Computed values

r²SCAN predicts that monoclinic Fe2Eu2LiN3 (C2/c) has a unit-cell volume (32 atoms) of 456.6 Å³. GGA-PBEsol gives tetragonal Al2PtTa (I4/mmm) a unit-cell volume of 123.9 Å³, a number of formula units Z of 2 and a volume per atom of 15.48 Å³. r²SCAN+rVV10 gives monoclinic Pu2LaK3Se6 (C2/m) a unit-cell volume of 735.1 Å³ and a number of formula units Z of 2. HSE predicts that Ba2RuN2 (I4/mmm) has a unit-cell volume (10 atoms) of 225.9 Å³.